{"compound": "Ni8SiGe7", "space_group": "R3", "method": "OFR2", "remark": "doubtful: it includes the strain energy of another functional's geometry", "alloy formation enthalpy from the P213 parent compounds NiSi and NiGe [meV per atom]": 5.140}